First-principles data

r²SCAN+U predicts that the strontium uranium zirconium oxide Sr2UZrO6 in #14 has an energy above hull of 27 meV/atom and a density of 6.65 g/cm³.

r²SCAN+rVV10 gives GaRhSe3 in P21/m an energy above hull of 68 meV/atom, a cohesive energy of 3.93 eV/atom and a density of 5.99 g/cm³.

r²SCAN+rVV10 predicts that the bismuth uranium sulfide Bi6US12 in #148 has an energy above hull of 105 meV/atom, a cohesive energy of 3.61 eV/atom, a density of 6.36 g/cm³ and a formation energy with spin-orbit coupling of -0.448 eV/atom.

r2SCAN gives As6 Ca5 Si2 in #55 an energy above hull of 46 meV/atom, a cohesive energy of 3.88 eV/atom and a density of 3.79 g/cm³.

r2SCAN predicts that the potassium cadmium gallium oxide KCd2GaO4 in #121 has an energy above hull of 56 meV/atom, a cohesive energy of 3.74 eV/atom and a density of 5.56 g/cm³.

r2SCAN predicts that O4 Si1 Zn2 in #148 has an energy above hull of 0.0 meV/atom, a cohesive energy of 4.97 eV/atom and a density of 4.26 g/cm³. Experiment gives O4 Si1 Zn2 (R-3) a density of 4 g/cm³ (willemite, specific gravity of mineral).

r2SCAN gives At1 Bi2 O4 Y1 in #123 an energy above hull of 0.0 meV/atom, a density of 8.56 g/cm³ and a formation energy with spin-orbit coupling of -1.911 eV/atom.

r²SCAN+rVV10 predicts that the rubidium potassium thallium bromide RbK2Tl3Br6 in #12 has an energy above hull of 22 meV/atom, a cohesive energy of 3.00 eV/atom, a density of 4.77 g/cm³ and a formation energy with spin-orbit coupling of -1.401 eV/atom.

r²SCAN+U predicts that the calcium copper platinum oxide CaCuPtO4 in #74 has an energy above hull of 75 meV/atom, a density of 6.79 g/cm³ and a formation energy with spin-orbit coupling of -1.515 eV/atom.

r²SCAN+rVV10 predicts that CsRb2Cl3 in Immm has an energy above hull of 23 meV/atom, a cohesive energy of 3.34 eV/atom and a density of 3.05 g/cm³.

r²SCAN+rVV10 gives the rubidium potassium indium bromide Rb3K2InBr6 in #12 an energy above hull of 22 meV/atom, a cohesive energy of 3.08 eV/atom and a density of 3.42 g/cm³.

r²SCAN+rVV10 predicts that Na2BaOTe in P4/mmm has an energy above hull of 50 meV/atom, a cohesive energy of 3.71 eV/atom, a density of 4.39 g/cm³ and a formation energy with spin-orbit coupling of -1.742 eV/atom.

r²SCAN+U predicts that SrMnO3 in Pm-3m has an energy above hull of 40 meV/atom and a density of 5.78 g/cm³.

r2SCAN predicts that Ba6Ga2Sn intermetallic in #71 has an energy above hull of 61 meV/atom, a cohesive energy of 2.77 eV/atom, a density of 4.54 g/cm³ and a formation energy with spin-orbit coupling of -0.419 eV/atom.

r²SCAN+rVV10 gives C16H18RuS2 in #2 an energy above hull of 157 meV/atom, a cohesive energy of 4.88 eV/atom and a density of 1.81 g/cm³.

r²SCAN+U gives the magnesium nickel cobalt oxide Mg14NiCoO16 in #47 an energy above hull of 0.0 meV/atom and a density of 3.98 g/cm³.

r2SCAN predicts that N1 Nb1 O2 Sr1 in #46 has an energy above hull of 10 meV/atom, a cohesive energy of 6.28 eV/atom and a density of 5.71 g/cm³.

r²SCAN+rVV10 predicts that CsNaPH in P3m1 has an energy above hull of 0.0 meV/atom, a cohesive energy of 2.40 eV/atom and a density of 2.91 g/cm³.

r²SCAN+rVV10 gives the lead uranium sulfide Pb2US4 in #55 an energy above hull of 33 meV/atom, a cohesive energy of 4.63 eV/atom, a density of 6.99 g/cm³ and a formation energy with spin-orbit coupling of -1.057 eV/atom.

r2SCAN gives FrCr5S8 in C2/m an energy above hull of 0.0 meV/atom, a density of 4.50 g/cm³ and a formation energy with spin-orbit coupling of -1.137 eV/atom.

r²SCAN+U gives V2SiO4 in Pnma an energy above hull of 27 meV/atom and a density of 4.16 g/cm³.

r2SCAN gives the scandium gallium oxide ScGaO3 in #15 an energy above hull of 7 meV/atom, a cohesive energy of 6.04 eV/atom and a density of 4.60 g/cm³.

r²SCAN+rVV10 gives C6H8CoO4 in #13 an energy above hull of 112 meV/atom, a cohesive energy of 4.84 eV/atom and a density of 1.96 g/cm³.

r²SCAN+U predicts that rruffite (Ca2Cu(AsO4)2·2H2O) has an energy above hull of 0.0 meV/atom and a density of 3.75 g/cm³.